1T-zirconium disulfide (space group P-3m1)
functional: r²SCAN+rVV10
unit cell volume (Z = 1): 68.55 Å³
volume per atom: 22.85 Å³